DFT results

According to r2SCAN+U+rVV10 shifted to the HSE06 gap, TlNiCrCl6 [P312, no. 149] has a photon energy hν at the 1 per micron onset of direct absorption of 3.50 eV, a calculated absorption edge offset above E_g of 0.12 eV, a photon energy hν at the 10 per micron onset of direct absorption of 3.66 eV, a direct contribution to the absorption coefficient at 589 nm of 0.00 per μm and a theoretical maximum power conversion efficiency of a 0.5 μm thick solar cell from direct absorption of 1.3 %.
According to r2SCAN+rVV10 shifted to the HSE06 gap, CsAcSnS4 [P21/m, no. 11] has a photon energy hν at the 1 per micron onset of direct absorption of 3.46 eV, a calculated absorption edge offset above E_g of 0.13 eV, a photon energy hν at the 10 per micron onset of direct absorption of 4.04 eV, a direct contribution to the absorption coefficient at 589 nm of 0.00 per μm and a theoretical maximum power conversion efficiency of a 0.5 μm thick solar cell from direct absorption of 1.3 %.
At the r2SCAN+rVV10 shifted to the HSE06 gap level, CaCl2F2 [C2/m, no. 12] shows a photon energy hν at the 1 per micron onset of direct absorption of 4.95 eV, a calculated absorption edge offset above E_g of 0.69 eV, a photon energy hν at the 10 per micron onset of direct absorption of 6.63 eV, a direct contribution to the absorption coefficient at 589 nm of 0.00 per μm and a theoretical maximum power conversion efficiency of a 0.5 μm thick solar cell from direct absorption of 0.0 %.
According to r2SCAN shifted to the HSE06 gap, K2UTeO7 [P21/c, no. 14] has a photon energy hν at the 1 per micron onset of direct absorption of 4.21 eV, a calculated absorption edge offset above E_g of 0.32 eV, a photon energy hν at the 10 per micron onset of direct absorption of 4.56 eV, a direct contribution to the absorption coefficient at 589 nm of 0.00 per μm and a theoretical maximum power conversion efficiency of a 0.5 μm thick solar cell from direct absorption of 0.0 %.
At the r2SCAN shifted to the HSE06 gap level, K4Na2Si6O15 [C2/c, no. 15] shows a photon energy hν at the 1 per micron onset of direct absorption of 6.25 eV, a calculated absorption edge offset above E_g of 0.26 eV, a photon energy hν at the 10 per micron onset of direct absorption of 7.96 eV, a direct contribution to the absorption coefficient at 589 nm of 0.00 per μm and a theoretical maximum power conversion efficiency of a 0.5 μm thick solar cell from direct absorption of 0.0 %.
According to r2SCAN+rVV10 shifted to the HSE06 gap, C20H14SSe [P-1, no. 2] has a photon energy hν at the 1 per micron onset of direct absorption of 4.63 eV, a calculated absorption edge offset above E_g of 0.12 eV, a photon energy hν at the 10 per micron onset of direct absorption of 4.88 eV, a direct contribution to the absorption coefficient at 589 nm of 0.00 per μm and a theoretical maximum power conversion efficiency of a 0.5 μm thick solar cell from direct absorption of 0.0 %.
At the r2SCAN+rVV10 shifted to the HSE06 gap level, CsScP2SeS6 [C2, no. 5] shows a photon energy hν at the 1 per micron onset of direct absorption of 3.31 eV, a calculated absorption edge offset above E_g of 0.33 eV, a photon energy hν at the 10 per micron onset of direct absorption of 3.79 eV, a direct contribution to the absorption coefficient at 589 nm of 0.00 per μm and a theoretical maximum power conversion efficiency of a 0.5 μm thick solar cell from direct absorption of 2.4 %.
At the r2SCAN shifted to the HSE06 gap level, scandium oxide fluoride (ScOF) [Pnma, no. 62] shows a photon energy hν at the 1 per micron onset of direct absorption of 7.06 eV, a calculated absorption edge offset above E_g of 0.14 eV, a photon energy hν at the 10 per micron onset of direct absorption of 7.24 eV, a direct contribution to the absorption coefficient at 589 nm of 0.00 per μm and a theoretical maximum power conversion efficiency of a 0.5 μm thick solar cell from direct absorption of 0.0 %.